Simulation summary

Within PBEsol, Hg₂Zn₅S₅Se₂ (space group R3m) ((0001) biaxial strain, ε = +0.8%) is found to have a CBM effective mass of 0.09 m0.
Within PBEsol, a neutral vacant Ti site (Va(Ti)) (next to 8 Ti) in Ti₃Ag₂ (space group I4/mmm) (25-atom simulation cell) is found to have a density of states within about 0.4 eV of the Fermi energy of 0.971 states/eV per atom.
Ta₂BeP (space group P2₁/m) was studied in r2SCAN, where its lightness (L*) equals 78, its CIELAB a* equals -1, its yellowness (b*) equals 2 and its C* (CIELAB color) equals 2.
Within r²SCAN+rVV10, MgHg3Te4 (space group P-43m) is found to have an enthalpy of formation of -0.36 eV atom⁻¹.
Within MACE-MPA-0 (machine-learned potential), MgLu₂HfO₆ (space group R-3) is found to have a lowest Γ-point phonon frequency excluding acoustic modes (imaginary reported as negative) of 107.5 cm^-1.
Within PBEsol, LuScSb (space group I4/mmm) (remark: without LO-TO splitting) is found to have a top zone-centre optical mode of 253 cm^-1.
27R-SiC (space group R3m) (at 600 K) was studied in r2SCAN, where its κ_lat equals 130 W m-1 K-1, its lattice thermal conductivity κ_pure of isotopically pure material equals 140 W m-1 K-1, its κL at 100 nm grain size equals 60 W m-1 K-1, its lattice heat diffusivity equals 40 mm²/s, its volumetric specific heat at constant volume equals 3.33 MJ/(m³ K) and its heat-capacity-weighted relative anharmonic linewidth (% of phonon frequency) equals 0.37.
In₃SeS₃ (space group I-43m) was studied in r2SCAN, where its In 5s contribution to N(EF) in states per eV per In atom equals 0.28, its In 5p contribution to N(EF) in states per eV per In atom equals 0.069, its Se 4p contribution to N(EF) in states per eV per Se atom equals 0.34 and its S 3p contribution to N(EF) in states per eV per S atom equals 0.13.
HfMnZn₂ (space group P-3m1) was studied in r2SCAN, where its density equals 9.52 g/cm³, its energy above the convex hull of competing phases equals 13 meV/atom, its cohesive energy of the solid equals 3.35 eV atom⁻¹ and its DOS at EF equals 0.43 per eV per atom.
Within r²SCAN+U+rVV10, CsZn2MnI8 (space group R-3) is found to have a plasma frequency of 0.86 eV, an RMS Fermi velocity of 1.13 ×10⁵ m/s, an interconnect figure of merit ρλ of 85.6 ×10⁻¹⁶ Ω m², a smallest principal plasma frequency of 0.51 eV, a largest principal plasma frequency of 1.00 eV and a ρλ product along the best axis of 68.7 ×10⁻¹⁶ Ω m².
Within r2SCAN, CuGeSiP₃ (space group Cc) is found to have a shear modulus of 62.8 GPa and a Young's modulus of elasticity of 155 GPa.
Al5C3N (space group P63/mmc) was studied in r2SCAN, where its electron polaron coupling constant α equals 0.771, its polaron binding energy for electrons equals 65 meV, its electron-polaron mass m_pol equals 0.42 m0 and its mean longitudinal optical phonon energy equals 83 meV.
CsLiPuCl₆ (space group P-31c) was studied in r²SCAN+rVV10, where its B/G equals 2.70, its longitudinal sound velocity vL equals 2.60 km/s, its vt equals 1.30 km/s, its Debye velocity equals 1.45 km/s, its ΘD equals 135 K and its minimum phonon thermal conductivity equals 0.28 W m-1 K-1.
Ru2CrGa (space group P4/mmm) was studied in r2SCAN, where its Ru 4d contribution to N(EF) in states per eV per Ru atom equals 0.38, its Cr 3d contribution to N(EF) in states per eV per Cr atom equals 0.84, its Ga 4s contribution to N(EF) in states per eV per Ga atom equals 0.027 and its Ga 4p contribution to N(EF) in states per eV per Ga atom equals 0.044.
Within r²SCAN with spin–orbit coupling, CsBaSiO3(OH) (space group P21) is found to have a spin-orbit-induced spin splitting in the valence band of 8 meV and a conduction-band spin splitting of 0.00 meV.
BaPdTe (space group P-6m2) was studied in rev-vdW-DF2 (remark: without LO-TO splitting), where its top zone-centre optical mode equals 143 cm^-1.
CrWN₂ (space group Cm) was studied in PBEsol+DMFT, where its largest screened d-shell local moment in the paramagnetic phase equals 2.356 Bohr magnetons and its largest instantaneous d-shell magnetic moment equals 2.796 Bohr magnetons.
ScMg8 (space group Cmcm) (spin-orbit: if heavy) was studied in r2SCAN, where its ρph(300 K) along the most conductive axis equals 15.40 μΩ-cm, its resistivity anisotropy ρ_max/ρ_min equals 1.13, its ρph(77 K) from Ziman's formula (r2SCAN, with any SOC correction) equals 2.14 μΩ-cm, its (1/ρ)(dρ/dT) of the phonon-limited resistivity at room temperature in r2SCAN with any SOC correction equals 0.374 % per K, its τ_Drude (300 K, r2SCAN, SOC-corrected where applicable) equals 17.8 fs and its unscreened free-carrier plasma energy (r2SCAN meta-GGA, any SOC correction included) equals 4.09 eV.
Within r²SCAN+rVV10, CaCoGe (space group P4/nmm) (at 6 GPa) is found to have an atomic volume of 17.1 Å³/atom.
In experiments on Tl3AsSe3 (R3m), the density is 7.83 g/cm³. Within r²SCAN+rVV10, thallium arsenic selenide (space group R3m) is found to have a density of 7.63 g/cm³, an energy above the convex hull of competing phases of -24 meV/atom and a cohesive energy of the solid of 2.97 eV atom⁻¹.
Within SevenNet-l3i5 (machine-learned potential), Rb₂AlF₆ (space group P-3m1) (remark: without LO-TO splitting) is found to have a top zone-centre optical mode of 488 cm^-1.
Cd3BeTe4 (space group I-42m) (temperature: 300, bands: hse06, carriers: electrons, doping: 19) was studied in strained cells' levels (r²SCAN, without spin-orbit coupling), where its electron DP constant equals 5.6 eV.
MgZn₅S₆ (space group C222) (-1% uniaxial strain parallel to [001]) was studied in GW (G₀W₀@PBEsol), where its calculated minimum vertical band gap equals 3.439 eV and its median optical transition energy equals 7.532 eV.
Within SevenNet-l3i5 (machine-learned potential), PuGa2 (space group P6/mmm) is found to have an atomic volume of 20.7 Å³/atom.
Within r2SCAN, Mn₂Ni₃Ir₃ (space group Pmmm) is found to have a reflectivity (450 nm) of 66 %, a reflectivity (550 nm) of 64 %, a reflectivity (633 nm) of 65 % and a reflectivity (650 nm) of 66 %.
Mg₆Ir₄ZnCdSi₄ (space group Cm) was studied in r2SCAN, where its atomic volume equals 16.4 Å³/atom.
Within HSE06, Na₂CrZr₂S₆ (space group C2/m) is found to have a calculated single-spin-channel band gap of 2.33 eV.
Zn₂Sn₃O₈ (space group P4₃32) was studied in G₀W₀@r²SCAN, where its Nv*K* (holes, G_0W_0) equals 5.3, its minimum directional hole effective mass (G₀W₀) equals 4.23 m0, its hole mass mh at the G_0W_0 level (max. over directions) equals 4.23 m0, its assured Fermi surface complexity factor for holes from G0W0 equals 5.3 and its assured hole density-of-states effective mass (G0W0) equals 12.79 m0.
Within EAM (force field), PtNi₃Cu₂ (space group P-3m1) is found to have a bulk modulus K of 184 GPa.
RaSrBr4 (space group R-3m) was studied in r²SCAN+rVV10, where its Bader partial charge averaged over Ra sites equals 1.61 e, its Bader partial charge averaged over Sr sites equals 1.63 e and its Bader partial charge averaged over Br sites equals -0.81 e.
Within r²SCAN with spin–orbit coupling, free holes in Cs₃(B₁₂H₁₂)Cl (space group R-3m) is found to have a Seebeck coefficient α for a doping density of 1e+18/cm³ at room temperature of 773 μV K⁻¹, a Seebeck coefficient α for a doping density of 1e+19/cm³ at room temperature of 574 μV K⁻¹, a Seebeck coefficient α for a doping density of 1e+20/cm³ at room temperature of 376 μV K⁻¹ and a Seebeck coefficient α for a doping density of 1e+21/cm³ at room temperature of 180 μV K⁻¹.
Within r2SCAN, CaAu₈Bi₃ (space group R3m) is found to have a Ca 3d contribution to N(EF) in states per eV per Ca atom of 0.19, an Au 5d contribution to N(EF) in states per eV per Au atom of 0.050, a Bi 6s contribution to N(EF) in states per eV per Bi atom of 0.024 and a Bi 6p contribution to N(EF) in states per eV per Bi atom of 0.41.